SrZn2As2 (I4/mmm) by DFT-r2SCAN => distance to the convex hull 78 meV atom⁻¹, cohesive energy (E_coh) 2.83 eV atom⁻¹, calculated density 5.62 g/cm^3
CaCo2Ga2B (P4/mmm) by DFT-r2SCAN => d ln M/d ln V 2.62, bulk modulus B 115 GPa
Hf3NbCN3 (Pmm2) by DFT-PBEsol => calculated density 12.45 g/cm^3, mean NN distance 2.226 Å, lattice parameter along the a axis 3.179 Å, lattice parameter b 4.492 Å, c-axis lattice parameter 6.373 Å, mean bond length between the Nb site and its 6 nearest neighbours 2.255 Å
W8TcSi (P4mm) by DFT-r2SCAN => modulus of rigidity 133 GPa, Young's modulus E 350 GPa